Calculated properties

[r²SCAN+rVV10] Rb₂P₂S₆ (Immm): magnetic moment = 0.00 μB/formula unit
[r²SCAN+rVV10] LiAl7V5S16 (P1): magnetic moment = 3.00 μB/formula unit
[r²SCANh] LiCuMgS2 (P2/m): magnetic moment = 0.00 μB/formula unit
[DFT-r2SCAN] ZrNb₂C₂ (R3̄m): magnetic moment = 0.00 μB/formula unit